| Formula | Space group | System | Functional | Remark | Result |
|---|---|---|---|---|---|
| MnS2Zr6 | P-62m, no. 189 | - | r2SCAN meta-GGA | - | states at the Fermi level 0.70 per eV per atom |
| Ca8RhZn2 | C2/m | - | r2SCAN meta-GGA | - | elastic constant (C44) 9.4 GPa; elastic constant (C55) 8.3 GPa; elastic constant (C66) 12.5 GPa; elastic constant (C15) -5.5 GPa; elastic constant (C25) 1.3 GPa; elastic constant (C35) -2.1 GPa |
| Ba2Ge5Zn3 | Ibam, no. 72 | - | r2SCAN meta-GGA | - | plasma frequency 4.08 eV; rms Fermi velocity 7.24 ×10⁵ m/s; resistivity times mean free path 22.9 ×10⁻¹⁶ Ω m²; lowest plasma frequency 1.78 eV; highest plasma frequency 5.16 eV; resistivity times mean free path along best axis 14.6 ×10⁻¹⁶ Ω m² |
| AgCuF4 | P21/c, no. 14 | - | r2SCAN+U | - | energy above hull 18 meV/atom; density 5.19 g/cm³ |
| C14H10N4S2 | P21/c, no. 14 | - | r2SCAN+rVV10 | - | electron density of states mass 9.9 m_e; effective density of conduction states at 300 K 7.8e+20 per cm³; distance to the next conduction band 0.00 eV; hole mass 9.5 m_e; hole density of states mass 7.5 m_e; effective density of valence states at 300 K 5.2e+20 per cm³ |
| H8N2S | Fm-3m, no. 225 | - | r2SCAN+rVV10 | - | electron density of states mass 0.40 m_e; effective density of conduction states at 300 K 6.4e+18 per cm³; distance to the next conduction band 3.79 eV; hole mass 3.9 m_e; hole density of states mass 16 m_e; effective density of valence states at 300 K 1.5e+21 per cm³ |
| Ca2FeNbO6 | P21/c, no. 14 | - | Boltzmann equation in the hybrid HSE06 | - | share of the lattice thermal conductivity that is tunnelling between modes at 300 K by the Boltzmann equation in HSE06 16.71 %; mean width of the phonons, as a share of their frequency, at 300 K by the Boltzmann equation in HSE06 2.76 % |
| Mg3O6Ru | R-3, no. 148 | - | r2SCAN meta-GGA | - | elastic constant (C15) 23.0 GPa |
| NbMoSi4 | C2/m | at 1.5 GPa | MS0 | - | density of states within about 0.2 eV of the Fermi level 0.269 states/eV per atom |
| C6MgN6O6Sr2 | R-3, no. 148 | - | LAK | doubtful: it includes the strain energy of another functional's geometry | formation energy -1.40 eV per atom |
| Au14GeMg | Amm2, no. 38 | - | r2SCAN meta-GGA | - | states at the Fermi level per eV per atom of its element (Au 5d) 0.10; states at the Fermi level per eV per atom of its element (Ge 4s) 0.11; states at the Fermi level per eV per atom of its element (Ge 4p) 0.59 |
| Ge4S3Se2Sr | Immm, no. 71 | - | PET-OMAD-S (machine-learned potential) | - | lowest optical phonon at the zone centre (negative if imaginary) -116.2 cm⁻¹ |
| CuAu-I ordered InGaAs2 | P-4m2 | - | r2SCAN meta-GGA | - | formation energy -0.40 eV per atom |
| CaH6IrNa | P4/nmm, no. 129 | -0.8% biaxial strain in the (001) plane | r2SCAN meta-GGA | - | mean electron effective mass 0.54 electron masses |
| ordered Bi2Te2.5Se0.5 | C2/m, no. 12 | mobile electrons | r2SCAN+SOC | The undoped crystal's own electrons and holes change the coefficient by 10 μV/K or more up to 10²⁰ per cm³ at 300 K, up to 10²⁰ at 600 K and up to 10²¹ at 900 K, and the second set's often at heavier doping and lower temperature too. Those values hang on the overlap, and on giving electrons and holes the same relaxation time. r2SCAN can close a real gap. HSE06 gives these bands no gap | highest power factor over relaxation time (300 K) 5.7 ×10¹⁰ W/(m K² s); highest power factor over relaxation time (600 K) 20 ×10¹⁰ W/(m K² s); highest power factor over relaxation time (900 K) 33 ×10¹⁰ W/(m K² s) |
| Pd5Ta | Cmmm, no. 65 | +2.4% biaxial strain in the (010) plane | HSE06 hybrid DFT | - | lowest optical phonon at the zone centre (negative if imaginary) 75.74 cm⁻¹ |